Simulation summary

A15 Nb₃Sb was studied in PBEsol+SOC, where its superconducting temperature at other mu star (0.10) equals 0.11 K and its superconducting temperature at other mu star (0.16) equals 0.00 K. Within r2SCAN+rVV10, Nb substituting for In (site 1 of 2) in monoclinic InVO4 in C2/m (12.5% Nb) is found to have a net spin moment of the cell of 2 μB and a largest spin moment on one atom of 0.680 μB. Al5 Zr3 in Cmcm, #63 was studied in r²SCAN, where its permittivity at 633 nm (ε1) equals 4.8 and its permittivity at 633 nm (ε2) equals 18. Within r²SCAN, the Si(B)–V(B) pair in cubic boron monoarsenide in F-43m, #216 is found to have a binding energy (positive if they attract) (Si_B(+1) + v_B(0) → Si_B–v_B(+1)) of 0.43 eV, a binding energy (positive if they attract) (Si_B(+1) + v_B(-1) → Si_B–v_B(0)) of 0.90 eV, a binding energy (positive if they attract) (Si_B(+1) + v_B(-2) → Si_B–v_B(-1)) of 1.18 eV and a binding energy (positive if they attract) (Si_B(+1) + v_B(-3) → Si_B–v_B(-2)) of 1.57 eV. Cu8 Ga1 Ge2 in Immm, #71 was studied in r²SCAN, where its field gradient Vzz (Ga) equals -5.06 ×10²¹ V/m², its field gradient's asymmetry (Ga) equals 0.48, its quadrupole coupling size (Ga) equals 20.9 MHz, its highest NQR line (Ga) equals 10.9 MHz, its field gradient Vzz (Ge) equals 5.07 ×10²¹ V/m² and its field gradient's asymmetry (Ge) equals 0.51. Within r²SCAN, O6 Pt1 Ta2 in P4₂/mnm, #136 is found to have a formation energy of -2.29 eV per atom. Co4 Ga3 Ge1 in Im-3m, #229 (elements: metals) was studied in r²SCAN, where its energy of the cheapest swap of two unlike atoms equals -0.05 eV. C₁₃H₁₃NO₃S in P-1, #2 was studied in r2SCAN+rVV10 shifted to the HSE06 gap, where its onset of direct absorption at 1 per μm equals 4.79 eV, its calculated onset above band gap equals 0.02 eV, its onset of direct absorption at 10 per μm equals 4.92 eV, its direct absorption at 589 nm equals 0.00 per μm and its efficiency of an ideal solar cell 0.5 μm thick by direct absorption equals 0.0 %. inverse Heusler Fe₂CoGa was studied in HSE06 (remark: doubtful: the k-mesh, or the interpolation on it, may be too coarse), where its lowest optical phonon at the zone centre (negative if imaginary) equals 117.4 cm⁻¹. Within PET-MAD-S 1.6 (machine-learned potential), a neutral Rh-on-Zn antisite in MgRh4ZnGa2 in P4/mmm (32-atom cell, from the pure elements) is found to have a formation energy of 2.01 eV. Within r²SCAN, Co2 N3 Nb1 Sr1 in Cmcm, #63 is found to have a volume of 15.5 Å³ per atom. Cd3 O2 S1 in Cc, #9 was studied in r²SCAN, where its energy above hull equals 88 meV/atom, its cohesive energy equals 2.99 eV/atom and its density equals 5.91 g/cm³. C1 O3 Ti8 in C2/m, #12 was studied in r²SCAN, where its states at the Fermi level per eV per atom of its element (Ti 3d) equals 0.67, its states at the Fermi level per eV per atom of its element (C 2p) equals 0.13 and its states at the Fermi level per eV per atom of its element (O 2p) equals 0.044. Within r2SCAN+U, Mn3 O13 P3 in P2₁/m, #11 is found to have a log moment slope with log volume of 0.35 and a hydrostatic bulk modulus of 90.6 GPa. Within r2SCAN+rVV10, the neutral point defect V(Ba) in Au2 Ba1 S2 in I4₁/amd, #141 (Ba-rich) is found to have a unrelaxed formation energy of 7.30 eV and a change of net moment of 0.0 μB. Within HSE06, Br4 H1 Mn1 in P-1, #2 is found to have a sizes of the largest moments within atomic spheres (Mn) of 3.92 μB. Cd2 In3 Ta1 Zn1 in C2/m, #12 was studied in MACE-MPA-0 (machine-learned potential), where its volume equals 22.2 Å³ per atom. N2 P1 Rb1 in Fd-3m, #227 was studied in PBEsol, where its static dielectric constant equals 13.4. Within r2SCAN+rVV10, anti-K2NiF4-type Ca₄P₂O(001) with a hexagonal AlN(10-10) overlayer is found to have a work of separation of 1.13 J/m², a shortest distance across of 2.29 Å and an interface dipole of 1.14 eV. Within r²SCAN, Pt1 Sn4 Sr2 Zn3 in P-4m2, #115 is found to have an interband ε2 (3 eV) of 13 and an interband ε2 (5 eV) of 6.6. Within r²SCAN, a neutral Ge vacancy in HfGeO4 in Cmmm (24-atom cell) is found to have a net spin moment of the cell of 4 μB and a largest spin moment on one atom of 0.945 μB. Within r²SCAN, LuNi₂B₂C (lutetium nickel borocarbide) in I4/mmm, #139 is found to have a states at the Fermi level of 0.54 per eV per atom. Within r2SCAN with HSE06 band edges, a Ta contact to GaAs(110) (remark: this method failed a lab check: a barrier's change between two contacts on one III–V crystal; this method failed a lab check: a barrier's change between two nitrides or other such compounds on Si or Ge) is found to have an electron barrier of 0.84 eV and a hole barrier of 0.39 eV. In experiments on Ta on GaAs, the Schottky barrier for electrons is 0.85 eV (300 K). Within HSE06, Sr2Ag2RuO6 in C2/m is found to have a calculated band gap of 0.54 eV. Ba1 Cu1 O8 S2 in P-1, #2 was studied in r²SCAN, where its elastic constant (C11) equals 149 GPa, its elastic constant (C12) equals 38.9 GPa, its elastic constant (C13) equals 47.9 GPa, its elastic constant (C22) equals 89.8 GPa, its elastic constant (C23) equals 36.1 GPa and its elastic constant (C33) equals 68.9 GPa. Within r2SCAN+rVV10, Ba1 Po6 Sr5 in C2/m, #12 is found to have an energy above hull of 6 meV/atom, a cohesive energy of 3.99 eV/atom, a density of 6.25 g/cm³ and a formation energy with spin-orbit coupling of -1.668 eV/atom. bcc elemental silicon was studied in r²SCAN, where its density equals 3.302 g/cm³, its mean distance to the nearest neighbour equals 2.637 Å, its lattice constant a equals 3.045 Å and its mean distance from the Si site to its 8 nearest neighbours equals 2.637 Å. In experiments on Si (α), the density is 2.33 g/cm³ (298 K). Au1 Pd1 Sr4 in C2/c, #15 was studied in r2SCAN+rVV10, where its plasma frequency equals 2.82 eV, its rms Fermi velocity equals 4.19 ×10⁵ m/s, its resistivity times mean free path equals 28.0 ×10⁻¹⁶ Ω m², its lowest plasma frequency equals 2.23 eV, its highest plasma frequency equals 3.16 eV and its resistivity times mean free path along best axis equals 23.6 ×10⁻¹⁶ Ω m². TiAsTe in Immm was studied in r²SCAN, where its shear modulus equals 69 GPa and its Young's modulus equals 164 GPa. Within r2SCAN+U, O4 Sn1 V1 in Cmmm, #65 is found to have a highest phonon frequency of 809 cm-1, a highest longitudinal phonon frequency at gamma of 795 cm-1, a mean phonon frequency of 393 cm-1, a Debye temperature of the mean phonon frequency of 755 K, a widest phonon gap of 0 cm-1 and a zero point energy of 73.2 meV/atom. C1 Cd1 F1 K1 O3 in P-6c2, #188 was studied in r²SCAN, where its field gradient Vzz (F) equals 7.99 ×10²¹ V/m² and its field gradient's asymmetry (F) equals 0.00. Ni7 Sb3 in C2/m, #12 was studied in r²SCAN, where its interband ε2 (0.5 eV) equals 96, its interband ε2 (0.75 eV) equals 64, its interband ε2 (1 eV) equals 42, its interband ε2 (1.25 eV) equals 33, its interband ε2 (1.5 eV) equals 28 and its interband ε2 (2 eV) equals 17.